Computed values

monoclinic Ge$_2$TeSe$_4$S$_2$ (C2)
functional: r²SCAN+rVV10
volume of the unit cell: 431.6 Å³
number of formula units Z: 2

monoclinic Pd$_3$PtB$_2$ (Pm)
functional: r²SCAN
volume of the unit cell (6 atoms): 76.92 Å³
volume per atom: 12.82 Å³

cubic NiRhAl$_2$ (Fm$\bar{3}$m)
functional: rSCAN
cell volume (16 atoms): 201.6 Å³

cubic KLaHfTiO$_6$ (F$\bar{4}$3m)
functional: MACE-MPA-0 (machine-learned potential)
unit-cell volume: 520.3 Å³
number of atoms in the cell: 40
volume per atom: 13.01 Å³